Computed values

Ba2NpO6Sc (space group No. 12) was studied in r2SCAN, where its conduction-band effective mass at 7° from the a axis equals 2.8 m₀, its m_e* along b equals 4.0 m₀ and its conduction-band effective mass at 7° from the normal to the (001) plane equals 4.1 m₀.
Within r2SCAN+rVV10, Al2S2IBr (space group Cm) is found to have a m_e* along b of 0.22 m₀, an electron effective mass along a direction 5° from [001] of 1.9 m₀ and a conduction-band effective mass 5° off the bc-plane normal of 14 m₀.
C10H13ClN2O3S (space group P21) was studied in r2SCAN+rVV10, where its electron m* (∥ a) equals 2.6 m₀, its m_e* along b equals 8.2 m₀ and its effective electron mass along c* equals 37 m₀.
K2Sb(SO4)F3 (space group P212121) was studied in r2SCAN, where its electron m* (∥ a) equals 1.5 m₀ and its m_e* along b equals 26 m₀.